Calculated properties

- Cd₄CaO₅ (#187): DFT (r2SCAN) magnetic moment per atom 0.00 μB per atom
- TcCr₇ (#166): DFT (r2SCAN) magnetic moment per atom 0.00 μB per atom
- SnNpNa₂O₆ (#14): r²SCAN+U magnetic moment per atom 0.00 μB per atom
- TiGaBiS₅ (#12): r²SCAN+rVV10 magnetic moment per atom 0.00 μB per atom
- CHCuN₇ (#19): r²SCAN+rVV10 magnetic moment per atom 0.00 μB per atom
- ZnCo (#51): DFT (r2SCAN) magnetic moment per atom 0.00 μB per atom
- CdCa₂As₂ (#36): hybrid DFT (HSE06) magnetic moment per atom 0.00 μB per atom
- L12 Ni₃Cr (#221), under uniaxial strain of +2% in the [001] direction: hybrid DFT (HSE06) magnetic moment per atom 1.31 μB per atom
- chalcopyrite AlCuTe₂: r²SCAN+rVV10 magnetic moment per atom 0.00 μB per atom
- LaFe2Si (C2/m): hybrid DFT (HSE06) magnetic moment per atom 1.14 μB per atom
- NiPdCo (#44): DFT-PBEsol magnetic moment per atom 0.93 μB per atom
- NbTiN₂ (#194): DFT (r2SCAN) (remark: the magnetic order is undecided) magnetic moment per atom 0.04 μB per atom
- GaIn₅Rh₃Te (#42): DFT (r2SCAN) magnetic moment per atom 0.00 μB per atom
- Zr4FeRu3 (P4/mmm): DFT (r2SCAN) magnetic moment per atom 0.00 μB per atom
- KFeTc2O8 (C2/m): r²SCAN+U magnetic moment per atom 0.25 μB per atom
- InRuF₆ (#166): hybrid DFT (HSE06) (remark: not the ground state) magnetic moment per atom 0.38 μB per atom
- FeCeSi (#129): DFT (r2SCAN) magnetic moment per atom 0.00 μB per atom
- Pd₅Co (#65): DFT (LDA) magnetic moment per atom 0.58 μB per atom
- Fe₂VO₇P (#8): r²SCAN+U magnetic moment per atom 0.73 μB per atom
- Rb2CaPuO6 (Fm-3m): DFT (r2SCAN) magnetic moment per atom 0.00 μB per atom
- Zn₅La₄P (#59): DFT (r2SCAN) (remark: the magnetic order is undecided) magnetic moment per atom 0.19 μB per atom
- UZnCsTe₃ (#63): r²SCAN+rVV10 magnetic moment per atom 0.50 μB per atom
- TcI3Cl (C2/m): r²SCAN+rVV10 magnetic moment per atom 0.00 μB per atom
- Pt₆VY (#123): DFT (r2SCAN) magnetic moment per atom 0.00 μB per atom
- Ge₂O₃ (#148): hybrid DFT (HSE06) magnetic moment per atom 0.00 μB per atom
- AuMo₄V₅ (#123): DFT (r2SCAN) magnetic moment per atom 0.20 μB per atom
- Li2MgRhO4 (P2/m): DFT (r2SCAN) magnetic moment per atom 0.12 μB per atom
- BaEu2Si3O10 (P21/m): DFT (r2SCAN) magnetic moment per atom 0.75 μB per atom
- Ca3Th3F16 (P321): r²SCAN+rVV10 magnetic moment per atom 0.00 μB per atom
- Np₂AsH₂S (#164): DFT (r2SCAN) magnetic moment per atom 0.00 μB per atom
- Pt₂MnMg (#47), under uniaxial strain of +1.5% in the [110] direction: AM05 magnetic moment per atom 0.00 μB per atom
- CoRu2Ir9 (P4/mmm): DFT (r2SCAN) magnetic moment per atom 0.00 μB per atom